We ran r2SCAN on KLiTiF6 (potassium lithium titanium fluoride) (space group Pnma, orthorhombic) and found that its net magnetic moment is 0.00 μB per formula unit.

We ran r2SCAN+rVV10 on RbHfS2 (rubidium hafnium sulfide) (space group P63/mmc, hexagonal) and found that its net magnetic moment is 0.00 μB per formula unit.

We ran PBE on the Hf-Fe-Ga compound HfFe6Ga6 (space group Immm, orthorhombic) and found that its net magnetic moment is 10.13 μB per formula unit.

When PdRe2O8 (palladium rhenium oxide) (space group C2/m, monoclinic) is calculated with r2SCAN+rVV10, the net magnetic moment is 0.00 μB per formula unit.

We ran HSEsol on BeB2S4 (space group I-42m, tetragonal) and found that its net magnetic moment is 0.00 μB per formula unit.

When CrFeCoSi (chromium iron cobalt silicide) (space group F-43m, cubic) is calculated with SCAN, the net magnetic moment is 3.0 μB per formula unit.

We ran r2SCAN on the Mn-Fe-Ga compound Mn3Fe3Ga2 (space group Pmmm, orthorhombic) and found that its net magnetic moment is 0.00 μB per formula unit.

When BaMoF6 (barium molybdenum fluoride) (space group R-3m, rhombohedral) is calculated with BEEF-vdW (remark: another spin order may be lower), the net magnetic moment is 2.0 μB per formula unit.

We ran optB86b-vdW on Cs2PdBr6 (space group I4/mmm) and found that its net magnetic moment is 0.00 μB per formula unit.

When CaInGaAs2 (calcium indium gallium arsenide) (space group P-3m1, trigonal) is calculated with PBE, the net magnetic moment is 0.00 μB per formula unit.

When MnFeGa (space group P63/mmc) is calculated with r2SCAN, the net magnetic moment is 5.99 μB per formula unit.

We ran r2SCAN on Mn2Ga6P (manganese gallium phosphide) (space group Pmm2, orthorhombic) and found that its net magnetic moment is 0.04 μB per formula unit.